Calculated properties

| formula | space group | functional | transverse contraction ratio | density ρ [g/cc] | incompressibility K [GPa] |
|---|---|---|---|---|---|
| La₂PdGa₃ | Fmmm | r2SCAN | 0.37 | 6.99 | 64.4 |